crystal, symmetry, theory, result
RbGeP, Cm, r2SCAN + spin-orbit coupling, valence spin splitting 3 meV; conduction spin splitting 0.00 meV
lithium digermanate (Li2Ge2O5), Ccc2, r2SCAN + spin-orbit coupling, valence spin splitting 0.00 meV; conduction spin splitting 0.00 meV
CaCeAg2Br8, P2/m, r2SCAN + spin-orbit coupling, valence spin splitting 0.00 meV; valence spin splitting coefficient α 0.00 eV Å; conduction spin splitting 0.00 meV; conduction spin splitting coefficient α 0.00 eV Å
CaAtBr, C2/m, r2SCAN + spin-orbit coupling, valence spin splitting 0.00 meV; valence spin splitting coefficient α 0.00 eV Å; conduction spin splitting 0.00 meV; conduction spin splitting coefficient α 0.00 eV Å
K2CaThF8, I-4m2, r2SCAN + spin-orbit coupling, valence spin splitting 0.00 meV; conduction spin splitting 0.00 meV
tellurium (Te), R-3m, r2SCAN + spin-orbit coupling, valence spin splitting 0.00 meV; valence spin splitting coefficient α 0.00 eV Å; conduction spin splitting 0.00 meV; conduction spin splitting coefficient α 0.00 eV Å
SrBiS2F, P4/nmm, r2SCAN + spin-orbit coupling, valence spin splitting 0.00 meV; valence spin splitting coefficient α 0.00 eV Å; conduction spin splitting 0.00 meV; conduction spin splitting coefficient α 0.00 eV Å
Ca2PtH4, Pmmn, r2SCAN + spin-orbit coupling, valence spin splitting 0.00 meV; valence spin splitting coefficient α 0.00 eV Å; conduction spin splitting 0.00 meV; conduction spin splitting coefficient α 0.00 eV Å
SrSe3, Aea2, r2SCAN + spin-orbit coupling, valence spin splitting 2 meV; valence spin splitting coefficient α 0.11 eV Å; conduction spin splitting 5 meV; conduction spin splitting coefficient α 0.17 eV Å
K2ZnTe2, Ibam, r2SCAN + spin-orbit coupling, valence spin splitting 0.00 meV; valence spin splitting coefficient α 0.00 eV Å; conduction spin splitting 0.00 meV; conduction spin splitting coefficient α 0.00 eV Å
TlHIF7, P-1, r2SCAN + spin-orbit coupling, valence spin splitting 0.00 meV; valence spin splitting coefficient α 0.00 eV Å; conduction spin splitting 0.00 meV; conduction spin splitting coefficient α 0.00 eV Å
K2ScHCl6, C2/m, r2SCAN + spin-orbit coupling, valence spin splitting 0.00 meV; valence spin splitting coefficient α 0.00 eV Å; conduction spin splitting 0.00 meV; conduction spin splitting coefficient α 0.00 eV Å
Zn2SnF6, P-31m, r2SCAN + spin-orbit coupling, valence spin splitting 0.00 meV; valence spin splitting coefficient α 0.00 eV Å; conduction spin splitting 0.00 meV; conduction spin splitting coefficient α 0.00 eV Å
Li6BiSb, R-3m, r2SCAN + spin-orbit coupling, valence spin splitting 0.00 meV; valence spin splitting coefficient α 0.00 eV Å; conduction spin splitting 0.00 meV; conduction spin splitting coefficient α 0.00 eV Å
α-calcium dihydride, -, r2SCAN + spin-orbit coupling, valence spin splitting 0.00 meV; valence spin splitting coefficient α 0.00 eV Å; conduction spin splitting 0.00 meV; conduction spin splitting coefficient α 0.00 eV Å
CsRbNaAs, P-3m1, r2SCAN + spin-orbit coupling, valence spin splitting 0.00 meV; valence spin splitting coefficient α 0.00 eV Å; conduction spin splitting 0.00 meV; conduction spin splitting coefficient α 0.00 eV Å
CsKPdTe2, Imm2, r2SCAN + spin-orbit coupling, valence spin splitting 19 meV; valence spin splitting coefficient α 0.38 eV Å; conduction spin splitting 16 meV
Na2VPN4, I-4, r2SCAN + spin-orbit coupling, valence spin splitting 0.00 meV; conduction spin splitting 0.00 meV
CdZn2Cl6, C2/c, r2SCAN + spin-orbit coupling, valence spin splitting 0.00 meV; valence spin splitting coefficient α 0.00 eV Å; conduction spin splitting 0.00 meV; conduction spin splitting coefficient α 0.00 eV Å
C15H13IN2OS, P-1, r2SCAN + spin-orbit coupling, valence spin splitting 0.00 meV; valence spin splitting coefficient α 0.00 eV Å; conduction spin splitting 0.00 meV; conduction spin splitting coefficient α 0.00 eV Å
yttrium orthoniobate (YNbO4), C2/m, r2SCAN + spin-orbit coupling, valence spin splitting 0.00 meV; valence spin splitting coefficient α 0.00 eV Å; conduction spin splitting 0.00 meV; conduction spin splitting coefficient α 0.00 eV Å
zirconium pyrovanadate (ZrV2O7), Pa-3, r2SCAN + spin-orbit coupling, valence spin splitting 0.00 meV; valence spin splitting coefficient α 0.00 eV Å; conduction split off energy 0.001 eV; conduction spin splitting 0.00 meV; conduction spin splitting coefficient α 0.00 eV Å
LiBiOS, Pca21, r2SCAN + spin-orbit coupling, valence spin splitting 9 meV; conduction spin splitting 60 meV
Li3Tl3ZnBr8, R-3m, r2SCAN + spin-orbit coupling, valence spin splitting 0.00 meV; valence spin splitting coefficient α 0.00 eV Å; conduction spin splitting 0.00 meV; conduction spin splitting coefficient α 0.00 eV Å